First-principles data

[r2SCAN] LuCuSn (P63/mmc): density ρ = 9.638 g/cm³, average distance from each atom to its closest neighbor = 2.756 angstrom, unit-cell edge length a = 4.446 angstrom, c-axis lattice parameter = 7.192 angstrom, Sn-site bond length averaged over the 3 nearest neighbours = 2.567 angstrom; vs experiment: a = 4.457, c = 7.093 Å (CaIn2 type)